First-principles data

Q: What does r²SCAN give for tetragonal EuCuBeSi2 (space group No. 119)?
A: The ρ is 5.87 g cm⁻³, the E_coh is 4.28 eV/atom and the DOS at the Fermi level is 0.417 per eV per atom.

Q: What does rev-vdW-DF2 give for orthorhombic LiSbS2 (space group No. 43)?
A: The ρ is 3.90 g cm⁻³.

Task: estimate the r²SCAN result for CaIrGe2 (space group Cmcm).
Answer: ρ 7.83 g cm⁻³, E_coh 4.89 eV/atom and DOS at the Fermi level 0.415 per eV per atom

Task: estimate the r²SCAN+rVV10 result for CrO2F2 (space group P21/c).
Answer: ρ 3.31 g cm⁻³, energy relative to the most stable decomposition products 115 meV/atom and E_coh 4.27 eV/atom

Task: estimate the r²SCAN+rVV10 result for Sr3CaBr8 (space group Pm-3m).
Answer: ρ 4.04 g cm⁻³, energy relative to the most stable decomposition products 37 meV/atom and E_coh 4.01 eV/atom

Task: estimate the PBE result for orthorhombic SrLaDyMgS5 (space group No. 36).
Answer: ρ 4.49 g cm⁻³ and energy relative to the most stable decomposition products 26 meV/atom

Task: estimate the r²SCAN+rVV10 result for ScSn3Cl9 (space group R-3).
Answer: ρ 3.33 g cm⁻³, energy relative to the most stable decomposition products 33 meV/atom and E_coh 3.61 eV/atom

Task: estimate the r²SCAN result for tetragonal Li2Zn3S4 (space group No. 115).
Answer: ρ 3.45 g cm⁻³, energy relative to the most stable decomposition products 56 meV/atom and E_coh 3.26 eV/atom